Simulation summary

When Ca₄NAsTe [Cmcm] is calculated with PET-OMat-S (machine-learned potential), the conventional cell volume (28 atoms) is 700.6 Å³.
When Hf₃Zr₂Ge₃ [P6₃/mcm] is calculated with DFT-r2SCAN, the conventional cell volume (16 atoms) is 309.0 Å³.
When InAuO [Pma2] is calculated with optB88-vdW, the conventional cell volume is 247.8 Å³ and the number of formula units Z is 4.
We ran DFT-PBEsol on La2CoIr3B4C2 [P42/mcm] and found that its conventional cell volume is 300.3 Å³ and its number of formula units Z is 2.